Computed values

PET-OMAD-S (machine-learned potential) run on rhombohedral Sc2GeS in R-3m finished: lowest optical phonon at the zone centre (negative if imaginary) = 194.6 cm⁻¹